Computed values

## F-43m AlAs(110) on F-43m ZnSe(110)
r²SCAN+rVV10 with dielectric-dependent hybrid r²SCAN band edges results
valence band lineup (film measured from the substrate): 0.69 eV
measured: the interface of ZnSe with AlAs: valence band offset = 0.4 eV (AlAs's edge is the higher)

## BP(110)/MgWO4(010) interface
r²SCAN+rVV10 with HSE06 band edges results
valence band lineup (film measured from the substrate): 2.97 eV
conduction band lineup (film measured from the substrate): 0.11 eV

## ZnTe(110)/cubic CdSe(110) interface, coincidence cell 2
r²SCAN+rVV10 with dielectric-dependent hybrid r²SCAN band edges results
remark: this method missed its lab check
valence band lineup (film measured from the substrate): 0.87 eV
conduction band lineup (film measured from the substrate): 1.41 eV
measured: the interface of ZnTe with CdSe: valence band offset = 0.7 eV (ZnTe's edge is the higher, derived from conduction offset and gaps), conduction band offset = 1.35 eV (ZnTe's edge is the higher, film)

## OsAl2(001)/Bi12SiO20(100) interface
r²SCAN+rVV10 with HSE06 band edges results
valence band lineup (film measured from the substrate): 1.77 eV
conduction band lineup (film measured from the substrate): -0.569 eV